Simulation summary

We ran r2SCAN on ScNi2Al4 (Pnma) and found that its average volume of scandium atoms by Bader partitioning is 11.3 Å3, its average volume of nickel atoms by Bader partitioning is 26.2 Å3 and its average volume of aluminum atoms by Bader partitioning is 9.9 Å3. When TbCoC (P42/mmc) is calculated with r2SCAN, the total mag. moment w/o 4f contribution is 0.00 μB per formula unit.